## RuIr3Ni2Si3 (P3m1)
DFT-r2SCAN results
volume of the conventional unit cell (9 atoms): 128.1 Å³

## cubic Sr3LaAsSe3 (I-43m)
r2SCAN+rVV10 results
unit cell volume: 1935 Å³
number of atoms in the cell: 64

## bcc Na
DFT-PBEsol results
unit-cell volume: 72.74 Å³
number of atoms in the cell: 2

## triclinic Cs2BaHg2F4 (P-1)
r2SCAN+rVV10 results
cell volume: 488.3 Å³
number of formula units Z: 2

## HfAu2 (I4/mmm)
vdW-DF3-opt2 results
cell volume V (6 atoms): 109.6 Å³

## rhombohedral KTlBa2Br6 (R3)
r2SCAN+rVV10 results
unit cell volume (hexagonal axes): 1241 Å³
number of atoms in the cell: 30

## orthorhombic K4NaTa5O15 (Pmm2)
r2SCANh results
volume of the unit cell (50 atoms): 627.0 Å³
volume per atom: 12.54 Å³

## trigonal HfNbPtS6 (P3m1)
DFT (LDA) results
cell volume: 167.9 Å³
number of atoms in the cell: 9
volume per atom: 18.66 Å³